Computed values

Within PBEsol, Hf2AlN MAX phase [P63/mmc, #194] is found to have a lowest optical phonon at the zone centre (negative if imaginary) of 58.62 cm⁻¹, a resistivity from phonons at 300 K (in the basal plane) of 16.68 μΩ cm, a resistivity from phonons at 300 K (along c) of 21.42 μΩ cm, an electron-phonon coupling constant λ of 0.300 and an electrons' mean free path at 300 K of 9.080 nm.